DFT results

Compound, Space group, Case, Method, Remark, Highest zone-center phonon frequency [cm-1]
BeCd2ZnSe4, R3m, fixed BeCd2ZnS4 cell, DFT-PBEsol, without LO-TO splitting, 592
Lu2Pt2In, P4/mbm, -, DFT-PBEsol, without LO-TO splitting, 147
PbHg3SeTe3, R3m, -, DFT (r2SCAN), without LO-TO splitting, 145
BaZn2F6, C2/m, -, DFT (r2SCAN), has imaginary modes; without LO-TO splitting, 462
SnSi4O9, C2, -, MACE-MPA-0 (machine-learned potential), without LO-TO splitting, 1043
ordered Cd0.8Zn0.2S0.8Te0.2, Imm2, -, DFT (r2SCAN), without LO-TO splitting, 286
BaNiTeO6, P312, -, r²SCAN+U, without LO-TO splitting, 696
C7H4BrNS, P2_1, -, r²SCAN+D3(BJ)-ATM, without LO-TO splitting, 3250
ordered Ga0.5Al0.5P0.5Sb0.5, P-4m2, -, DFT-PBEsol, without LO-TO splitting, 395
Zr2MoAu, Fm-3m, -, DFT-PBEsol, without LO-TO splitting, 193
La4Se3O4, Amm2, -, DFT-PBEsol, without LO-TO splitting, 470
ordered Sn0.25Si0.75, Pmmn, ε_biax = -2.25% in the (010) plane, DFT (LDA), without LO-TO splitting, 502